Computed values

Within HSE06 + SOC, holes in BaCuGaF6 [C2] (remark: The holes are so heavy that they may hop rather than move in bands, which the calculation assumes) is found to have a 300 K Seebeck coefficient when doped to 1e+18 carriers per cubic centimeter of 781 uV/K, a 300 K Seebeck coefficient when doped to 1e+19 carriers per cubic centimeter of 583 uV/K, a 300 K Seebeck coefficient when doped to 1e+20 carriers per cubic centimeter of 384 uV/K and a 300 K Seebeck coefficient when doped to 1e+21 carriers per cubic centimeter of 183 uV/K.

BiAu3O6 [C2/m, No. 12] was studied in r2SCAN, where its me* (7° from [10−1]) equals 0.54 m_0, its b-axis electron effective mass equals 0.95 m_0 and its me* (28° from c*) equals 2.3 m_0.

C8H6ClNO3 [P43, No. 78] was studied in r²SCAN+rVV10, where its V/N equals 11 Å^3/atom.

SrZnPF [P4/nmm, No. 129] was studied in r2SCAN, where its electron Fröhlich coupling constant equals 1.09, its electron polaron binding energy equals 43 meV, its electron polaron mass equals 0.33 m_0 and its average ħω_LO equals 39 meV.